{"formula": "2H-LiTaS2", "sg": "P63/mmc", "xc": "r2SCAN, of the electrons alone, at long wavelengths", "birefringence": 1.130}
{"formula": "orthorhombic Ag₂Cs₃LiTe₃", "sg": "Amm2, No. 38", "xc": "r2SCAN, of the electrons alone, at long wavelengths", "birefringence": 0.434, "refractive index": 2.278}